We ran r2SCAN+rVV10 on CuPbSeTe (Pmn21) and found that its unit-cell volume (Z = 2) is 220.0 Å³ and its volume per atom is 27.49 Å³.
We ran r2SCAN on Ga2AlBSb4 (Cm) and found that its unit-cell volume (Z = 2) is 418.0 Å³ and its volume per atom is 26.13 Å³.
When CaLa2Ir (R-3m) is calculated with r2SCAN, the unit-cell volume (hexagonal axes, Z = 3) is 457.3 Å³ and the volume per atom is 38.10 Å³.
We ran HSE06 on PuSi (plutonium monosilicide) (F-43m) (remark: not the ground state) and found that its unit-cell volume (Z = 4) is 267.8 Å³ and its volume per atom is 33.48 Å³.
We ran LDA on Mg3Zr (P4/mmm) and found that its unit-cell volume (Z = 1) is 83.63 Å³ and its volume per atom is 20.91 Å³.
When Ti3VS3Se5 (P3m1) is calculated with rev-vdW-DF2, the unit-cell volume is 243.0 Å³ and the number of atoms in the cell is 12.
We ran PET-OMAD-S (machine-learned potential) on SrMg2Si2 (P-3m1) and found that its unit-cell volume (Z = 1) is 127.4 Å³ and its volume per atom is 25.48 Å³.
We ran SevenNet-0 (machine-learned potential) on Sn3Ge8Si3 (Cm) and found that its unit-cell volume is 708.1 Å³, its number of atoms in the cell is 28 and its volume per atom is 25.29 Å³.
We ran LDA on Sr2TiSnO6 (I4/m) and found that its unit-cell volume (Z = 2) is 245.3 Å³.
We ran r2SCAN+U on NaTlUF6 (P-31c) and found that its unit-cell volume is 363.4 Å³ and its number of formula units Z is 2.
We ran optB88-vdW on As4PI (P4mm) and found that its unit-cell volume is 149.5 Å³ and its number of formula units Z is 1.
We ran PET-MAD-S 1.6 (machine-learned potential) on RaMgSbH (P3m1) and found that its unit-cell volume (4 atoms) is 111.9 Å³.